Computed values

O8P2PbRu [#12] was studied in r2SCAN, where its hull distance equals 4 meV/atom, its cohesive energy equals 5.15 eV atom⁻¹, its crystallographic density D_x equals 5.29 g/cm^3 and its formation energy E_f calculated with spin–orbit coupling (SOC) equals -1.904 eV atom⁻¹.
Within r2SCAN+U+rVV10, Cl6NiRb2 [#225] is found to have a ΔE(VB1–VB2) of 0.00 eV.
Ba2In3Mg6 [#189] was studied in r2SCAN, where its number of 5p electrons per barium atom in filled states equals 6.0, its barycentre of the filled part of the Ba 5p band referenced to the Fermi energy equals -13.80 eV, its number of 5s electrons per indium atom in filled states equals 1.7, its barycentre of the filled part of the In 5s band referenced to the Fermi energy equals -5.28 eV, its number of 5p electrons per indium atom in filled states equals 3.5 and its barycentre of the filled part of the In 5p band referenced to the Fermi energy equals -1.35 eV.
Negative charge carriers (e⁻) in Cd2OSe [#122] was studied in HSE06+SOC, where its Seebeck coefficient (1e+18 cm⁻³ doping, 600 K) equals -305 μV/K and its Seebeck coefficient (1e+19 cm⁻³ doping, 600 K) equals -134 μV/K.
Within r2SCAN, BKS2 [#167] is found to have an average on-site harmonic force constant for potassium of 28 N/m, an average on-site harmonic force constant for boron of 316 N/m and an average on-site harmonic force constant for sulfur of 196 N/m.
Within r2SCAN, La2MgSn8 [#123] is found to have a Mg quadrupolar coupling constant C_Q (absolute value) of 0.758 MHz and a highest-frequency Mg NQR line of 0.227 MHz.
CuRu5Y6 [#65] was studied in r2SCAN, where its elastic stiffness C44 equals 38.9 GPa, its elastic stiffness C55 equals 38.8 GPa and its elastic stiffness C66 equals 56.8 GPa.
Ag2MgS4Sn [#82] was studied in r2SCAN, where its NLO coefficient d_powder equals 10.4 pm/V, its maximum second-order NLO coefficient d for co-polarized fundamental and SH waves equals 14.3 pm/V and its Miller's ratio equals 0.090 pm/V.
ordered Hf0.5Zr0.5Ni [#38] was studied in r2SCAN, where its spectral reflectance R(λ) at 450 nm equals 49 %, its spectral reflectance R(λ) at 550 nm equals 53 %, its spectral reflectance R(λ) at 633 nm equals 55 % and its spectral reflectance R(λ) at 650 nm equals 55 %.
Within BEEF-vdW, Al7Fe2Mn2 [#12] (remark: doubtful) is found to have a mean atomic volume of 14 Å³/atom.
MnInSn2S5 [P21] was studied in r2SCAN+rVV10, where its mean atomic volume equals 24 Å³/atom.
GaRuSc2 [#123] was studied in r2SCAN, where its DOS at the Fermi level equals 0.38 per eV per atom.
BC4CuN4 [#215] was studied in r2SCAN, where its lowest zone-centre optic mode frequency (negative when imaginary) equals 82.53 cm⁻¹, its mean electronic dielectric constant ε_∞ equals 3.121, its long-wavelength refractive index n_∞ averaged over polarisation directions equals 1.766 and its Δn (n_e − n_o) equals 0.000.
A substitutionally disordered alloy of Ag0.5Cu0.5AlO2 [#166] was studied in r2SCAN, where its mean atomic volume equals 10 Å³/atom.
Within HSE06, CsCuLa2Se4 [#63] is found to have a calculated smallest direct band-gap energy E_g,dir of 1.85 eV.
Al3Cu4GaLa2 [#115] was studied in r2SCAN, where its shortest Cu–Al bond length equals 2.48 Å, its shortest Cu–Ga bond length equals 2.51 Å and its shortest La–Cu bond length equals 3.28 Å.